Ba5La3Se8 (R-3m); r2SCAN+rVV10; unscreened plasma energy of free electrons 3.42 eV; lowest plasmon 1.42 eV; width of clear window above plasmon 0.00 eV; sunlight absorbed by an opaque piece 68 %; daylight through a 10 nm film 92 %; width of hyperbolic range 0.00 eV
MgSc2S3 (P-3m1); DFT (r2SCAN); unscreened plasma energy of free electrons 3.19 eV; least unscreened plasma energy over polarisations 1.03 eV; lowest plasmon 2.47 eV; width of clear window above plasmon 0.00 eV; sunlight absorbed by an opaque piece 51 %
Ta5Mo2 (P-1); DFT (r2SCAN); unscreened plasma energy of free electrons 6.45 eV; least unscreened plasma energy over polarisations 6.18 eV; lowest plasmon 22.97 eV; plasmonic quality −ε1/ε2 at 633 nm 0.11; sunlight absorbed by an opaque piece 33 %; daylight through a 10 nm film 22 %
eta-Nb4Ni2C; DFT (r2SCAN); unscreened plasma energy of free electrons 1.67 eV; lowest plasmon 20.69 eV; sunlight absorbed by an opaque piece 42 %; daylight through a 10 nm film 18 %; mean interband ε2 from 800 to 2500 nm 44
VCr2Mn (F-43m); DFT (r2SCAN); unscreened plasma energy of free electrons 2.62 eV; lowest plasmon 9.75 eV; sunlight absorbed by an opaque piece 45 %; daylight through a 10 nm film 15 %; mean interband ε2 from 800 to 2500 nm 29
BaCaCu2Ga2 (P-3m1); DFT (r2SCAN); unscreened plasma energy of free electrons 4.51 eV; least unscreened plasma energy over polarisations 2.14 eV; lowest plasmon 10.74 eV; plasmonic quality −ε1/ε2 at 633 nm 0.63; sunlight absorbed by an opaque piece 35 %; daylight through a 10 nm film 36 %
LaInGe (Cmcm); DFT (r2SCAN); unscreened plasma energy of free electrons 3.34 eV; least unscreened plasma energy over polarisations 2.64 eV; lowest plasmon 12.32 eV; sunlight absorbed by an opaque piece 41 %; daylight through a 10 nm film 18 %; width of hyperbolic range 0.00 eV
Ti5VZn2 (I4/mmm); DFT (r2SCAN); unscreened plasma energy of free electrons 3.81 eV; least unscreened plasma energy over polarisations 2.69 eV; lowest plasmon 15.90 eV; sunlight absorbed by an opaque piece 43 %; daylight through a 10 nm film 23 %; width of hyperbolic range 0.00 eV
LaCu2Sn (Pmmn); DFT (r2SCAN); unscreened plasma energy of free electrons 4.06 eV; least unscreened plasma energy over polarisations 2.81 eV; lowest plasmon 12.62 eV; plasmonic quality −ε1/ε2 at 633 nm 0.12; sunlight absorbed by an opaque piece 44 %; daylight through a 10 nm film 34 %
LaAuIn (P-62m); DFT (r2SCAN); unscreened plasma energy of free electrons 2.78 eV; least unscreened plasma energy over polarisations 2.13 eV; lowest plasmon 12.19 eV; plasmonic quality −ε1/ε2 at 633 nm 0.15; sunlight absorbed by an opaque piece 42 %; daylight through a 10 nm film 21 %
V2CrAl (P4/mmm); DFT (r2SCAN); unscreened plasma energy of free electrons 2.22 eV; least unscreened plasma energy over polarisations 0.70 eV; lowest plasmon 18.00 eV; sunlight absorbed by an opaque piece 46 %; daylight through a 10 nm film 14 %; width of hyperbolic range 0.00 eV
Sr3PdZn (P21/m); DFT (r2SCAN); unscreened plasma energy of free electrons 3.16 eV; least unscreened plasma energy over polarisations 2.75 eV; lowest plasmon 7.24 eV; plasmonic quality −ε1/ε2 at 633 nm 0.52; sunlight absorbed by an opaque piece 40 %; daylight through a 10 nm film 46 %
Sc5PdIn4 (P4/mmm); DFT (r2SCAN); unscreened plasma energy of free electrons 3.90 eV; least unscreened plasma energy over polarisations 3.55 eV; lowest plasmon 12.66 eV; sunlight absorbed by an opaque piece 46 %; daylight through a 10 nm film 28 %; width of hyperbolic range 0.00 eV
La2InAl3 (Fmmm); DFT (r2SCAN); unscreened plasma energy of free electrons 3.44 eV; least unscreened plasma energy over polarisations 2.88 eV; lowest plasmon 12.25 eV; sunlight absorbed by an opaque piece 50 %; daylight through a 10 nm film 28 %; width of hyperbolic range 0.00 eV
Y3Ag2Ga (P-3m1); DFT (r2SCAN); unscreened plasma energy of free electrons 3.74 eV; least unscreened plasma energy over polarisations 3.52 eV; lowest plasmon 11.58 eV; plasmonic quality −ε1/ε2 at 633 nm 0.02; sunlight absorbed by an opaque piece 47 %; daylight through a 10 nm film 35 %
Pd2AgAu (P4/mmm); DFT (r2SCAN); unscreened plasma energy of free electrons 6.16 eV; least unscreened plasma energy over polarisations 6.01 eV; plasmonic quality −ε1/ε2 at 633 nm 0.36; sunlight absorbed by an opaque piece 35 %; daylight through a 10 nm film 29 %; width of hyperbolic range 0.00 eV
MgRuSb (P4/nmm); DFT (r2SCAN); unscreened plasma energy of free electrons 3.68 eV; least unscreened plasma energy over polarisations 2.47 eV; lowest plasmon 0.86 eV; width of clear window above plasmon 0.00 eV; sunlight absorbed by an opaque piece 57 %; daylight through a 10 nm film 36 %
Sc2ZnIn2 (Amm2); DFT (r2SCAN); unscreened plasma energy of free electrons 4.11 eV; least unscreened plasma energy over polarisations 3.33 eV; lowest plasmon 13.00 eV; sunlight absorbed by an opaque piece 46 %; daylight through a 10 nm film 26 %; width of hyperbolic range 0.00 eV
Mg6Pd5Pt (Cmmm); DFT (r2SCAN); unscreened plasma energy of free electrons 6.48 eV; least unscreened plasma energy over polarisations 5.21 eV; lowest plasmon 14.96 eV; plasmonic quality −ε1/ε2 at 633 nm 0.99; sunlight absorbed by an opaque piece 25 %; daylight through a 10 nm film 39 %
Ca2Zn2Ga (C2/c); DFT (r2SCAN); unscreened plasma energy of free electrons 3.17 eV; least unscreened plasma energy over polarisations 3.03 eV; lowest plasmon 11.65 eV; plasmonic quality −ε1/ε2 at 633 nm 0.83; sunlight absorbed by an opaque piece 34 %; daylight through a 10 nm film 31 %
Y2RuRh (P4/mmm); DFT (r2SCAN); unscreened plasma energy of free electrons 5.56 eV; lowest plasmon 11.47 eV; plasmonic quality −ε1/ε2 at 633 nm 0.22; sunlight absorbed by an opaque piece 41 %; daylight through a 10 nm film 38 %; width of hyperbolic range 0.00 eV
VWRuPt (Pmmm); DFT (r2SCAN); unscreened plasma energy of free electrons 6.67 eV; least unscreened plasma energy over polarisations 6.49 eV; lowest plasmon 13.33 eV; plasmonic quality −ε1/ε2 at 633 nm 0.03; sunlight absorbed by an opaque piece 35 %; daylight through a 10 nm film 12 %
MgZr5In4 (P4/mmm); DFT (r2SCAN); unscreened plasma energy of free electrons 4.19 eV; least unscreened plasma energy over polarisations 2.66 eV; lowest plasmon 14.27 eV; sunlight absorbed by an opaque piece 46 %; daylight through a 10 nm film 29 %; width of hyperbolic range 0.00 eV
CaPtGe2 (Cmcm); DFT (r2SCAN); unscreened plasma energy of free electrons 3.81 eV; least unscreened plasma energy over polarisations 2.89 eV; sunlight absorbed by an opaque piece 47 %; daylight through a 10 nm film 32 %; mean interband ε2 from 800 to 2500 nm 27